We ran rev-vdW-DF2 on Sn$_2$SbS$_2$Cl$_3$ (Cmc2$_1$, No. 36) and found that its conventional cell volume (Z = 4) is 898.4 Å³. When CdRh$_4$Zn$_2$Ge (P4/mmm, No. 123) is calculated with HSE06 hybrid DFT, the conventional cell volume (Z = 1) is 112.8 Å³. We ran r2SCAN+rVV10 on VC10O6N3H8 (C2) and found that its conventional cell volume is 540.4 Å³, its number of atoms in the cell is 56 and its volume per atom is 9.650 Å³. When NaLaSn$_2$O$_6$ (P4/mmm, No. 123) is calculated with r2SCAN meta-GGA, the conventional cell volume is 132.2 Å³ and the number of atoms in the cell is 10. We ran DFT (PBE) on La$_4$CrIn (F$\bar{4}$3m, No. 216) and found that its conventional cell volume (Z = 16) is 2999 Å³. We ran PBE+U on Co$_4$CrSbO$_8$ (C2/m, No. 12) and found that its conventional cell volume (28 atoms) is 319.5 Å³ and its volume per atom is 11.41 Å³. We ran DFT (PBEsol) on SrLa$_2$Ga$_3$ (P4/mmm, No. 123) and found that its conventional cell volume is 158.5 Å³ and its number of formula units Z is 1. When LaFe3Sn2 (P6/mmm) is calculated with WC, the conventional cell volume (Z = 1) is 112.9 Å³. When AgTaO$_3$ (C2/m, No. 12) is calculated with r2SCAN meta-GGA, the conventional cell volume (Z = 4) is 266.0 Å³. When Ca$_3$Zn$_2$Ga (P$\bar{3}$m1, No. 164) is calculated with r2SCAN meta-GGA, the conventional cell volume (Z = 2) is 292.6 Å³. When tetragonal LaVO4 (I41/amd) is calculated with r2SCAN meta-GGA, the conventional cell volume is 364.7 Å³, the number of formula units Z is 4 and the volume per atom is 15.20 Å³. When Sc$_2$SbBi (P6$_3$/mmc, No. 194) is calculated with DFT (PBEsol), the conventional cell volume is 204.4 Å³, the number of atoms in the cell is 8 and the volume per atom is 25.55 Å³. We ran DFT-LDA on LiHfRhSi (F$\bar{4}$3m, No. 216) and found that its conventional cell volume (16 atoms) is 222.2 Å³. When Mo$_2$WSe$_9$ (P$\bar{3}$m1, No. 164) is calculated with r2SCAN meta-GGA, the conventional cell volume is 357.2 Å³ and the number of formula units Z is 1. We ran r2SCAN meta-GGA on Li$_2$Mg$_3$Si$_2$ (P2/m, No. 10) and found that its conventional cell volume (Z = 2) is 255.5 Å³ and its volume per atom is 18.25 Å³. When Zr$_2$ReIn (P4/mmm, No. 123) is calculated with r2SCAN meta-GGA, the conventional cell volume (Z = 1) is 79.96 Å³ and the volume per atom is 19.99 Å³. We ran DFT (PBEsol) on ilmenite-type LiNbO3 (R-3) and found that its conventional cell volume (hexagonal axes, 30 atoms) is 331.5 Å³. We ran r2SCAN meta-GGA on Ta7Nb5 (Cmmm) and found that its conventional cell volume is 432.2 Å³, its number of atoms in the cell is 24 and its volume per atom is 18.01 Å³. We ran HSE06 hybrid DFT on Tm$_2$CdS$_4$ thiospinel and found that its conventional cell volume (Z = 8) is 1379 Å³. We ran r2SCAN meta-GGA on SrAlGeH (P3m1) and found that its conventional cell volume is 77.68 Å³, its number of formula units Z is 1 and its volume per atom is 19.42 Å³. When orthorhombic La$_2$CoO$_4$ (Cmce, No. 64) is calculated with r2SCAN+U, the conventional cell volume is 390.0 Å³ and the number of formula units Z is 4. When Ba$_2$AuBi (Fm$\bar{3}$m, No. 225) is calculated with vdW-DF2, the conventional cell volume (16 atoms) is 637.4 Å³. We ran DFT (PBEsol) on Ti2Au3 (C2/m) and found that its conventional cell volume is 164.0 Å³ and its number of atoms in the cell is 10. We ran r2SCAN meta-GGA on RbNi$_5$As$_3$ (Cmcm, No. 63) and found that its conventional cell volume is 553.3 Å³ and its number of formula units Z is 4. When Sc3GaN4 (P4/mmm) is calculated with r2SCAN meta-GGA, the conventional cell volume is 87.70 Å³ and the number of formula units Z is 1. We ran r2SCAN meta-GGA on Co$_3$NiAu$_2$Cu$_2$N$_2$ (Fmmm, No. 69) and found that its conventional cell volume is 458.6 Å³ and its number of atoms in the cell is 40. When Cu$_2$ZnGeTe$_3$Se (P1, No. 1) is calculated with r2SCAN meta-GGA, the conventional cell volume is 206.2 Å³ and the number of formula units Z is 1. When MgHg$_2$STe$_2$ (P1, No. 1) is calculated with DFT (PBEsol), the conventional cell volume (Z = 1) is 183.4 Å³. When LaN (Pnma, No. 62) is calculated with optB88-vdW, the conventional cell volume is 149.2 Å³ and the number of formula units Z is 4. When BaYAgS$_2$Te (Cmcm, No. 63) is calculated with r2SCAN meta-GGA, the conventional cell volume is 689.7 Å³ and the number of atoms in the cell is 24. We ran DFT-LDA on YAu$_2$Al (Fm$\bar{3}$m, No. 225) and found that its conventional cell volume (16 atoms) is 298.1 Å³ and its volume per atom is 18.63 Å³. When BaMgPF (P4/nmm, No. 129) is calculated with r2SCAN meta-GGA, the conventional cell volume is 177.6 Å³ and the number of formula units Z is 2.